Sr2Ag2BiSb (space group P-6m2) was studied in r²SCAN+rVV10, where its reflectance at a wavelength of 450 nm equals 57 %, its reflectance at a wavelength of 550 nm equals 56 %, its reflectance at a wavelength of 633 nm equals 46 % and its reflectance at a wavelength of 650 nm equals 44 %.